Calculated properties

| Formula | Space group | Method | Volume of the unit cell [Å³] | Number of atoms in the cell |
|---|---|---|---|---|
| ordered AgGa0.5Al0.5Se2 | I-4 | HSE06+D3 | 381.0 | 16 |